When cubic Cr₂ZnSe₄ in Fd3̄m is calculated with BEEF-vdW, the volume of the conventional unit cell is 1220 Å³ and the number of atoms in the cell is 56.